Computed values

Formula, Symmetry, Theory, Density ρ [g/cm3], ΔE vs. competing phases [meV atom⁻¹], E_coh per atom [eV atom⁻¹], Electronic DOS g(EF) [per eV per atom]
Fe4Li3P4, "P4mm, tetragonal", DFT (r2SCAN), 3.65, 70, 3.86, 0.49